formula	space group	functional	remark	result
ZrAs2	Pnma	DFT-r2SCAN	-	volume of the conventional unit cell (Z = 4) 230.5 Å³
Na2Nb2Se3Te	Cm	DFT-PBEsol	-	cell volume 337.0 Å³; number of formula units Z 2; volume per atom 21.06 Å³
Sn2LiI5	C2	optB88-vdW	-	unit-cell volume 651.9 Å³; number of formula units Z 2
Si4C3Ge	P-43m	MS-PBEl	-	unit cell volume 102.3 Å³; number of formula units Z 1
TaZrSi2	Pmc21	PET-MAD-S 1.6 (machine-learned potential)	-	volume of the conventional unit cell 129.3 Å³; number of atoms in the cell 8
V4MgO8	Pm	r2SCAN+U	-	unit cell volume 137.5 Å³; number of formula units Z 1
InBr	Cmcm	PET-OMat (a learned potential that was trained on PBE), at its own relaxed structure and not DFT's	-	unit cell volume 273.1 Å³; number of formula units Z 4
Cs2TiWN4	I-4	MS-PBEl	doubtful	volume of the unit cell (16 atoms) 333.2 Å³